DFT results

* rhombohedral LaAlO3 (space group R-3c), interstitial Li: the study of a defect (r2SCAN, against HSE06's band edges, with one trapped carrier's self-interaction removed) energy of formation of the defect with the Fermi energy at the gap centre, in the growth limit that favours it 1.61 eV, interstitial incorporation energy of lithium from its elemental phase, with the Fermi level at the centre of the band gap 1.41 eV